[r²SCAN] TaNbCo2Ag4 (No. 115): conventional cell volume = 121.9 Å³, number of formula units Z = 1
[PBE] Hf2ZrSnO8 (No. 160): unit cell volume (hexagonal axes) = 401.7 Å³, number of atoms in the cell = 36, volume per atom = 11.16 Å³
[r2SCAN+rVV10] Na3CrP2 (No. 72): volume of the conventional unit cell = 517.9 Å³, number of atoms in the cell = 24, volume per atom = 21.58 Å³
[r2SCAN+SOC] Hf4CuN2S (No. 187): volume of the unit cell = 116.3 Å³, number of formula units Z = 1
[SevenNet-0 (machine-learned potential)] Cs4IrO4 (No. 12): cell volume V (18 atoms) = 476.4 Å³
[r²SCAN] TaMo2N (No. 12): unit cell volume = 108.1 Å³, number of formula units Z = 2
[MACE-MPA-0 (machine-learned potential)] In2SiGeO7 (Cm): unit cell volume (22 atoms) = 284.9 Å³
[LDA] TaAgCu4 (No. 216): volume of the conventional unit cell = 301.4 Å³, number of formula units Z = 4, volume per atom = 12.56 Å³